V4W (I4/m) by GAM (remark: without LO-TO splitting) -> highest zone-center phonon frequency 268 cm⁻¹
Ag3In4Sn (P4mm, tetragonal) by MACE-MPA-0 (machine-learned potential) (remark: without LO-TO splitting) -> highest zone-center phonon frequency 104 cm⁻¹
CaCuTeF (P4/nmm, tetragonal), +1.5% biaxial strain in the (001) plane by r2SCAN meta-GGA (remark: without LO-TO splitting) -> highest zone-center phonon frequency 276 cm⁻¹
NaCaLaBr6 (P3, trigonal), -2.25% biaxial strain in the (11-20) plane, other dimensions held by DFT (PBEsol) (remark: without LO-TO splitting) -> highest zone-center phonon frequency 167 cm⁻¹
Nb3Ru (Fm-3m, cubic), at 5 GPa by r2SCAN meta-GGA (remark: without LO-TO splitting) -> highest zone-center phonon frequency 239 cm⁻¹
hexagonal ZrO (P-62m, hexagonal), +0.8% uniaxial strain along [1-100] by PET-MAD-S 1.6 (machine-learned potential) (remark: without LO-TO splitting) -> highest zone-center phonon frequency 546 cm⁻¹
Ta2WAl (P4/mmm, tetragonal) by PET-MAD-S 1.6 (machine-learned potential) (remark: without LO-TO splitting) -> highest zone-center phonon frequency 293 cm⁻¹
KSbP2Se6 (P2_1, monoclinic) by r²SCAN+rVV10 (remark: without LO-TO splitting) -> highest zone-center phonon frequency 517 cm⁻¹
CuAg3Al3 (R3m, rhombohedral) by EAM (force field) (remark: without LO-TO splitting) -> highest zone-center phonon frequency 280 cm⁻¹
Hf4InGa (C2/m, monoclinic) by PET-OMat-S (machine-learned potential) (remark: without LO-TO splitting) -> highest zone-center phonon frequency 181 cm⁻¹
MnRhCoSi (F-43m, cubic) by DFT (PBEsol) (remark: without LO-TO splitting) -> highest zone-center phonon frequency 289 cm⁻¹
Sr3CuAg2As3 (R32), at 4 GPa by PET-OMat-S (machine-learned potential) (remark: without LO-TO splitting) -> highest zone-center phonon frequency 235 cm⁻¹